First-principles data

r2SCAN with HSE06 band edges gives a S antisite on the Zn site in Zn3SeS2 (#9) (site 4a at 0.02 0.41 0.01, in the growth that favours it most) a formation energy for EF in the middle of the band gap of 2.78 eV. r2SCAN+rVV10 gives AgGe2AsSe6 (#15) a heat of formation of -0.17 eV/atom. r2SCAN gives AgSnF6 (P-1) a stiffness matrix element C45 of -0.8 GPa, a stiffness matrix element C46 of 7.1 GPa and a stiffness matrix element C56 of 12.8 GPa. PBEsol predicts that a (001)-oriented Zr2NiCu surface (#11) (5.9 Å film) has a mean density of states in a window of roughly ±0.2 eV centred on EF of 1.139 states/eV per atom. r2SCAN predicts that BaZnAl2S5 (#33) has a heat of formation of -1.50 eV/atom. r2SCAN gives TiW2N4 (Pnnm) a heat of formation of -1.03 eV/atom. r2SCAN+D3(BJ) gives SiH8 (I-4m2) (at 1 GPa) (remark: doubtful: two programs disagree under rev-vdW-DF2) a volume per atom of 9.3 Å³/atom. r2SCAN gives NaZn2O2 (#139) a volume per atom of 15.5 Å³/atom. r2SCAN predicts that a neutral Ba antisite on the Mg site in Ba2Mg3Al (#166) (24-atom cell, from the pure elements) has a defect formation enthalpy ΔHf of 0.62 eV. r2SCAN predicts that Zr4S2Se5Te (#156) (on the lattice of Sn4S2Se5Te) has a mean density of states in a window of roughly ±0.4 eV centred on EF of 0.197 states/eV per atom. r2SCAN predicts that a (213)-oriented Y3ZnIn2 surface (#123) has a surface energy per unit area of 1.12 J m⁻². r2SCAN+rVV10 gives La14CSb8O7 (#100) a volume per atom of 27.4 Å³/atom. r2SCAN gives MnAu8In2 (Immm) an electronic DOS at the Fermi energy of 0.34 per eV per atom. HSE12s gives In4Ga2AlAs7 (#5) a calculated minimum vertical band gap of 1.032 eV. PBEsol+SOC predicts that CsRhS2 (#160) has a conduction-band effective mass of 0.48 m0. r2SCAN gives Sr2AuGe2 (#12) an electronic DOS at the Fermi energy of 0.44 per eV per atom.